First-principles data

V2Co in P42/mnm by DFT-r2SCAN => nearest neighbours (V–V) 2.27 Å, nearest neighbours (Co–Co) 2.36 Å
Heusler LiAg₂Sn by DFT-r2SCAN => nearest neighbours (Ag–Sn) 2.87 Å, nearest neighbours (Li–Ag) 2.87 Å